Sr<sub>2</sub>CaO<sub>3</sub> in P-3m1 was studied in r2SCAN, where its isotropic average of the static dielectric tensor equals 16.2, its average polar phonon energy equals 62 meV and its ⟨ħω_ph⟩ equals 30 meV.